Computed values

* Mg3Rh2Cu3 [Pmmm]: r²SCAN mean Bader effective charge Q$_B$ of Mg 1.57 e, mean Bader effective charge Q$_B$ of Rh -1.58 e, mean Bader effective charge Q$_B$ of Cu -0.52 e
* Ba$_2$ZnBi$_2$(011) covered by YRh$_2$(110): r2SCAN+rVV10 closest atomic contact across the interface 2.50 Å, interface dipole Δ 0.74 eV